Simulation summary

At the DFT-r2SCAN level, Ba₇Ru₄O₁₅Br₂ (R3̄m) shows an imaginary part of the dielectric constant due to interband transitions at 3 eV of 1.8 and an imaginary part of the dielectric constant due to interband transitions at 5 eV of 3.5.